Simulation summary

At the DFT-PBEsol level, Ge$_2$C$_3$ (Imma) shows a density of electronic states g(E) within roughly 0.2 eV on either side of the Fermi level of 0.145 states/eV per atom.